Calculated properties

compound & symmetry & system & functional & remark & result \\
\hline
Al6PtSr & P4/mmm, #123 & - & r²SCAN & - & elastic modulus c11 157 GPa; elastic modulus c12 30.8 GPa; elastic modulus c13 57.3 GPa; elastic modulus c33 142 GPa; elastic modulus c44 51.1 GPa; elastic modulus c66 39.3 GPa \\
MnPd5 & P-62m & - & r²SCAN & the magnetic order is undecided & largest atomic magnetic moment 4.23 Bohr magnetons; net magnetization 0.73 T; magnitude of the spin polarisation of the Fermi-level density of states 50.5 %; energy advantage of parallel spin alignment over the best alternative arrangement 6 meV per magnetic atom \\
Mg4Te3S & Pmn21, #31 & magnesium interstitial & r2SCAN+rVV10 with HSE06 band edges & further charges may be stable & FWHM at 300 K of the luminescence from hole capture by a centre of charge +1 0.44 eV \\
AlY2B2 & Cmmm, #65 & - & r²SCAN & - & dNN(B–B) 1.82 Å; nearest-neighbour Y–B distance 2.66 Å; nearest-neighbour Al–B distance 2.83 Å \\
ZnBa3ON2 & P4/mmm, #123 & - & DD-r2SCANH with spin-orbit coupling & - & computed band gap 1.62 eV \\
Pd4RuTi5 & P4/mmm, #123 & - & r²SCAN & - & electric field gradient Vzz at Ru 5.58 ×10²¹ V/m²; EFG asymmetry parameter η at the Ru site 0.00; absolute value of eQV_zz/h at the ruthenium nucleus 62.0 MHz; highest pure quadrupole resonance frequency of ruthenium 18.6 MHz \\
RhFeTa4 & P4/mcc, #124 & - & r²SCAN & - & volume 16.3 Å³ per atom \\
MoW4 & I4/m, #87 & - & r²SCAN & - & elastic modulus c11 523 GPa; elastic modulus c12 216 GPa; elastic modulus c13 195 GPa; elastic modulus c33 543 GPa; elastic modulus c44 141 GPa; elastic modulus c66 162 GPa \\
SnAuCa2 & P4/mmm, #123 & - & r²SCAN & - & Ca 3d contribution to N(EF) in states per eV per Ca atom 0.24; Au 5d contribution to N(EF) in states per eV per Au atom 0.054; Sn 5s contribution to N(EF) in states per eV per Sn atom 0.038; Sn 5p contribution to N(EF) in states per eV per Sn atom 0.62 \\
VZnAgO4 & I-4, #82 & silver-on-zinc antisite, in equilibrium with the host's decomposition products & r2SCAN with HSE06 band edges & further charges may be stable & defect formation energy at the valence band maximum (q = 0) 1.17 eV; defect formation energy at the valence band maximum (q = -1) 2.71 eV \\
SnLi2S3 & Imm2, #44 & - & PET-MAD-S 1.6 (machine-learned potential) & - & minimum optical phonon frequency ω_min at the Γ point (imaginary modes negative) 90.67 cm-1; isotropic average of the lattice thermal conductivity tensor at 300 K 9.439 W/mK; mean phonon thermal conductivity κph at 300 K, excluding phonon-isotope scattering 9.788 W/mK \\
LiYW2O8 & P2/c & - & r²SCAN & without LO-TO splitting & maximum zone-center phonon frequency (no LO-TO splitting) 920 cm-1 \\
LiAlSi & F-43m & - & r²SCAN & - & static dielectric constant ε0 16.6 \\
CrSeI & Pmmn, #59 & free-standing 2D crystal, 1-layer slab & r2SCAN+rVV10+SOC & - & VBM depth below vacuum 5.64 eV \\
AgMn(PO4)2 & C2/m & (001) surface, ending in half a plane of Ag over O & r²SCAN & - & energy separation of unfilled surface states below the conduction-band bottom 0.11 eV; mean tensile surface stress (τ11 + τ22)/2 -0.4 N/m \\
Cu14AlSi & Amm2 & - & r²SCAN & - & ε2^inter(0.5 eV) 94; ε2^inter(0.75 eV) 42; ε2^inter(1 eV) 39; ε2^inter(1.25 eV) 33; ε2^inter(1.5 eV) 23; ε2^inter(2 eV) 13 \\
ErSb2O4Cl & P4/mmm & - & MACE-MPA-0 (machine-learned potential) & without LO-TO splitting & maximum zone-center phonon frequency (no LO-TO splitting) 536 cm-1 \\
RuSi15B8P8 & C2, #5 & - & r²SCAN & - & net magnetic moment μ 0.00 Bohr magnetons per atom \\
NiFeTeO6 & P42nm & - & r2SCAN+U & - & Curie-Weiss temperature θCW 110 K \\
Ni3CuInBi & P-6m2 & - & LDA & - & D(E) averaged from about 0.2 eV below to about 0.2 eV above EF 0.460 states/eV per atom \\
InGa2PSb2 & Cm & - & vdW-DF3-opt1 & - & computed band gap 0.00 eV \\
interfacial O interstitial, NiSi(010) on Si(001) & - & 1.69·10¹⁴ at./cm² & r²SCAN & another sort of site lies lower; an idealized interface; this method failed its lab check & segregation energy from bulk Si -0.45 eV; segregation energy from bulk NiSi -2.88 eV; partitioning energy (bulk NiSi minus bulk Si) 2.43 eV; electron Schottky barrier height shift, doped minus undoped -0.03 eV \\
CoTa4C2 & Cmcm, #63 & (1 3 0) surface plane & r²SCAN & - & surface formation energy 2.43 J/m2 \\
monolayer MgAl2S4 stacked on monolayer Bi2Te2S & - & - & r2SCAN+rVV10 & - & interface binding energy 12.58 meV/Å²; interlayer distance d 3.692 Å \\
lead fluoroberyllate & Pnma, #62 & - & r2SCAN+rVV10 & - & energy above the convex hull 58 meV per atom; cohesive energy (E_coh) 4.79 eV per atom; calculated density 5.95 g cm⁻³; DFT+SOC formation energy -2.974 eV per atom \\
anti-Ruddlesden-Popper Ca4Sb2O & I4/mmm & - & HSE06 & - & computed Eg (direct) 1.84 eV; computed energy gap including spin-orbit interaction 1.34 eV \\
claudetite II (arsenic trioxide) & - & - & r2SCAN+rVV10 & - & elastic modulus c44 8.5 GPa; elastic modulus c55 13.2 GPa; elastic modulus c66 21.7 GPa; elastic modulus c15 5.1 GPa; elastic modulus c25 1.8 GPa; elastic modulus c35 1.6 GPa \\
Mo2Zn3O9 & P21/m, #11 & - & r²SCAN & - & valence-band separation Ev1 − Ev2 0.37 eV \\
AlNiSm3S7 & P63, #173 & 300 K & r²SCAN & - & median MFP of heat-carrying phonons 38 nm; median speed of heat-carrying phonons 2.3 km s⁻¹; median relaxation time τ of the heat carriers 14 ps \\
SrFeTeO6 & C2 & - & r2SCAN+U & - & square root of the a-axis mean-square displacement of Te at 298 K 0.066 Å; rms displacement u_rms of Te along [010] at T = 298 K 0.066 Å; 298 K rms displacement ⟨u_c²⟩^(1/2) of tellurium atoms 0.082 Å; square root of the a-axis mean-square displacement of O at 298 K 0.091 Å; rms displacement u_rms of O along [010] at T = 298 K 0.093 Å; 298 K rms displacement ⟨u_c²⟩^(1/2) of oxygen atoms 0.099 Å \\
WCo2Ni6 & C2/m & - & r²SCAN & - & DOS(EF) 0.97 per eV per atom \\
YTlK2O4 & P2/m, #10 & - & r²SCAN & - & valence-band separation Ev1 − Ev2 0.01 eV \\